Task: estimate the derived from HSE06, and from the study of a defect (r2SCAN, against HSE06's band edges, with one trapped carrier's self-interaction removed) result for a Zn-for-Ga substitution (ZnGa) in KNaGa$_{2}$O$_{4}$ in P222$_{1}$.
Answer: distance of the dopant's acceptor level from the nearer band edge 2.18 eV